Calculated properties

crystal; symmetry; theory; calculated minimum vertical band gap [eV]
Ba1 Cl1 P1 Sr1; R3m, no. 160; r²SCANh; 2.168